DFT results

| Crystal | Symmetry | System | Theory | Heat of formation [eV per atom] |
|---|---|---|---|---|
| Zr3Cu5 | Cmcm | no spin | r²SCAN | -0.12 |
| cubic Y4CaBaO8 | F-43m, cubic | - | HSE | -3.44 |
| hexagonal GaInZn3N4 | P6_3cm, hexagonal | - | r²SCAN | -0.13 |
| LuTi2Ga4 | I4/mmm | - | r²SCAN | -0.58 |
| triclinic Be2Cu2GeO5 | P1, triclinic | - | r²SCAN | -1.79 |
| orthorhombic Bi2I4O13 | P2_12_12_1, orthorhombic | - | rVV10 | -0.73 |
| monoclinic PtP2S6 | C2, monoclinic | - | r2SCAN+rVV10 | -0.30 |
| monoclinic Cu3KS2 | C2/m, monoclinic | - | GGA-PBE | -0.47 |
| tetragonal Pd2Ta3 | I4/mmm, tetragonal | - | r²SCAN | -0.31 |
| monoclinic Ba4O3F2 | C2/m, monoclinic | - | r²SCAN | -3.17 |
| Li2YScAg2In2 | P-4m2 | - | r²SCAN | -0.43 |
| tetragonal Pt5VGe | P4/mmm, tetragonal | - | r²SCAN | -0.52 |
| trigonal ZnLiRbF6 | P312, trigonal | - | PET-MAD-S 1.6 (machine-learned potential) | -2.18 |
| trigonal MnZnSrF6 | P312, trigonal | - | r2SCAN+U | -3.24 |
| Ca2HfZrSb4 | P2/m | - | PET-MAD-S 1.6 (machine-learned potential) | -0.95 |
| monoclinic Zn4Mg2SrBaGe4 | C2/m, monoclinic | - | PET-OMat-S (machine-learned potential) | -0.33 |
| rhombohedral Ge3As2Te6 | R3m, rhombohedral | - | rev-vdW-DF2 | -0.06 |
| double perovskite CuSr2TeO6 | - | - | r²SCAN | -2.04 |
| monoclinic Pt2Co3La8 | C2/m, monoclinic | - | r²SCAN | -0.33 |
| cubic In12PtLa4 | Im-3m, cubic | - | r²SCAN | -0.65 |
| pyrochlore Ta2Cd2O7 | - | - | r²SCAN | -2.50 |
| MgCuSn | F-43m | - | r²SCAN | -0.19 |
| monoclinic AlCuRh2 | P2/m, monoclinic | - | RPA@r2SCAN | -0.39 |
| orthorhombic Ti2CaSrO6 | Imm2, orthorhombic | - | r²SCAN | -3.44 |